{"compound": "In15As45Se40 glass", "method": "r2SCAN+rVV10", "remark": "a learned potential made the glass", "density [g/cm^3]": 4.97}
{"compound": "Sb17Se68S15 glass", "method": "r2SCAN+rVV10", "density [g/cm^3]": 4.411, "average nearest-neighbor bond length [Å]": 2.465}
{"compound": "Y4PtGa3", "space_group": "No. 44", "method": "DFT (r2SCAN)", "density [g/cm^3]": 6.73, "energy relative to competing phases [meV atom⁻¹]": 20, "cohesive energy [eV atom⁻¹]": 4.73, "electronic density of states at the Fermi level N(EF) [per eV per atom]": 0.57}
{"compound": "amorphous Zr83Ba17 oxide", "method": "r2SCAN+rVV10", "remark": "a learned potential made the glass", "density [g/cm^3]": 5.347, "elastic modulus [GPa]": 108.058, "average number of nearest neighbors per cation": 6.467, "average nearest-neighbor bond length [Å]": 2.262, "formation energy relative to the pure elements [eV atom⁻¹]": -3.611}
{"compound": "Fe48Co22Si5P25 glass", "method": "DFT (r2SCAN)", "remark": "a learned potential made the glass", "density [g/cm^3]": 7.09}
{"compound": "Fe57Nb16B27 glass", "method": "DFT (r2SCAN)", "remark": "a learned potential made the glass", "density [g/cm^3]": 7.469, "formation energy relative to the pure elements [eV atom⁻¹]": -0.045}
{"compound": "MnCo2Ir", "space_group": "No. 99", "method": "DFT (r2SCAN)", "density [g/cm^3]": 12.20, "energy relative to competing phases [meV atom⁻¹]": 81, "cohesive energy [eV atom⁻¹]": 5.11, "electronic density of states at the Fermi level N(EF) [per eV per atom]": 0.68}
{"compound": "Hf0.81Si0.19O1.085N0.61 glass", "method": "r2SCAN+rVV10", "remark": "a learned potential made the glass", "density [g/cm^3]": 8.600, "elastic modulus [GPa]": 155.753, "average number of nearest neighbors per cation": 5.662, "average nearest-neighbor bond length [Å]": 2.069, "formation energy relative to the pure elements [eV atom⁻¹]": -2.811}
{"compound": "chalcopyrite ZnGeSb2", "space_group": "I-42d", "method": "r2SCAN+rVV10", "density [g/cm^3]": 5.65, "energy relative to competing phases [meV atom⁻¹]": 15, "cohesive energy [eV atom⁻¹]": 2.86}
{"compound": "Pd3PtGe4", "space_group": "No. 6", "method": "DFT (r2SCAN)", "density [g/cm^3]": 10.30, "average distance from each atom to its closest neighbor [Å]": 2.490, "cell parameter a [Å]": 5.756, "b lattice parameter [Å]": 3.617, "unit-cell parameter c [Å]": 6.232, "β (conventional cell) [degrees]": 90.06}
{"compound": "AgCd2AlTe4", "space_group": "No. 82", "method": "r2SCAN+rVV10", "density [g/cm^3]": 5.58, "energy relative to competing phases [meV atom⁻¹]": 5, "cohesive energy [eV atom⁻¹]": 2.90}
{"compound": "Y4C12P3", "space_group": "No. 164", "method": "rev-vdW-DF2", "density [g/cm^3]": 3.77, "energy relative to competing phases [meV atom⁻¹]": 33, "electronic density of states at the Fermi level N(EF) [per eV per atom]": 0.20}
{"compound": "AgZnGaAl2", "space_group": "No. 107", "method": "DFT (r2SCAN)", "density [g/cm^3]": 5.352, "average distance from each atom to its closest neighbor [Å]": 2.574, "cell parameter a [Å]": 3.941, "unit-cell parameter c [Å]": 11.87, "avg. NN distance at the Ag site (16 neighbors) [Å]": 3.271}
{"compound": "Mn6Cu3Ga", "space_group": "No. 5", "method": "DFT (r2SCAN)", "density [g/cm^3]": 7.11, "energy relative to competing phases [meV atom⁻¹]": 76, "cohesive energy [eV atom⁻¹]": 3.46, "electronic density of states at the Fermi level N(EF) [per eV per atom]": 0.53}
{"compound": "Si13Se87 glass", "method": "r2SCAN+rVV10", "remark": "a learned potential made the glass", "density [g/cm^3]": 3.90}
{"compound": "Li2PbTeO6", "space_group": "No. 146", "method": "r2SCAN+rVV10", "density [g/cm^3]": 6.84, "energy relative to competing phases [meV atom⁻¹]": -2, "cohesive energy [eV atom⁻¹]": 4.10}
{"compound": "MgP4", "space_group": "P21/c", "experimental value": "density = 2.56 g/cm³ (CdP4 type, powder, directly measured density)", "method": "DFT (r2SCAN)", "density [g/cm^3]": 2.50, "energy relative to competing phases [meV atom⁻¹]": -110, "cohesive energy [eV atom⁻¹]": 3.46}
{"compound": "ordered CdSe0.75S0.25", "space_group": "No. 215", "method": "DFT (PBEsol)", "density [g/cm^3]": 5.456, "average distance from each atom to its closest neighbor [Å]": 2.577, "cell parameter a [Å]": 6.025, "mean separation ⟨d⟩ between sulfur and its 4 closest neighbors [Å]": 2.545, "mean separation ⟨d⟩ between selenium and its 4 closest neighbors [Å]": 2.631}
{"compound": "RbYMnTe3", "space_group": "Cmcm", "method": "r2SCAN+rVV10", "density [g/cm^3]": 4.94, "energy relative to competing phases [meV atom⁻¹]": -15, "cohesive energy [eV atom⁻¹]": 4.00}
{"compound": "ZrNb3C4", "space_group": "No. 221", "method": "DFT (r2SCAN)", "density [g/cm^3]": 7.449, "average distance from each atom to its closest neighbor [Å]": 2.267, "cell parameter a [Å]": 4.534, "avg. NN distance at the Zr site (6 neighbors) [Å]": 2.267}
{"compound": "LuZnAsO", "space_group": "No. 166", "method": "hybrid DFT (HSE06)", "density [g/cm^3]": 8.115, "average distance from each atom to its closest neighbor [Å]": 2.300, "cell parameter a [Å]": 3.917, "unit-cell parameter c [Å]": 30.61, "avg. NN distance at the Lu site (4 neighbors) [Å]": 2.283}
{"compound": "Na2Nd2TbTe2Se3", "space_group": "No. 160", "method": "DFT (r2SCAN)", "density [g/cm^3]": 5.68, "energy relative to competing phases [meV atom⁻¹]": 29, "electronic density of states at the Fermi level N(EF) [per eV per atom]": 0.15}
{"compound": "orthorhombic perovskite SrTcO3", "space_group": "No. 62", "method": "DFT (r2SCAN)", "density [g/cm^3]": 6.27, "energy relative to competing phases [meV atom⁻¹]": -61, "cohesive energy [eV atom⁻¹]": 5.74}
{"compound": "spinel Cu2GeO4", "method": "DFT (r2SCAN)", "density [g/cm^3]": 5.79, "energy relative to competing phases [meV atom⁻¹]": 42, "cohesive energy [eV atom⁻¹]": 4.47}
{"compound": "58.5Ta2O5·30.5BaO·11Bi2O3 glass", "method": "r2SCAN+rVV10", "remark": "a learned potential made the glass", "density [g/cm^3]": 7.489, "elastic modulus [GPa]": 66.989, "average number of nearest neighbors per cation": 6.277, "average nearest-neighbor bond length [Å]": 2.231, "formation energy relative to the pure elements [eV atom⁻¹]": -2.956}
{"compound": "BaNdAlO4", "space_group": "No. 107", "method": "DFT (r2SCAN)", "density [g/cm^3]": 6.66, "energy relative to competing phases [meV atom⁻¹]": 79}
{"compound": "CaPdF5", "space_group": "C2/c", "method": "DFT (r2SCAN)", "density [g/cm^3]": 3.72}
{"compound": "AgGa2O2(AsO4)", "space_group": "No. 15", "method": "DFT (r2SCAN)", "density [g/cm^3]": 5.20}
{"compound": "Tb6IrI10", "space_group": "No. 2", "method": "r2SCAN+rVV10", "density [g/cm^3]": 6.36, "energy relative to competing phases [meV atom⁻¹]": -6}
{"compound": "BaSrMgWO6", "space_group": "No. 216", "method": "DFT (r2SCAN)", "density [g/cm^3]": 6.82, "energy relative to competing phases [meV atom⁻¹]": 11, "cohesive energy [eV atom⁻¹]": 6.06}
{"compound": "UNiSn", "space_group": "F-43m", "method": "DFT (r2SCAN)", "density [g/cm^3]": 10.5}
{"compound": "SrAg2Au2", "space_group": "No. 139", "method": "DFT (r2SCAN)", "density [g/cm^3]": 10.22, "average distance from each atom to its closest neighbor [Å]": 2.860, "cell parameter a [Å]": 4.181, "unit-cell parameter c [Å]": 12.96, "avg. NN distance at the Au site (5 neighbors) [Å]": 2.794}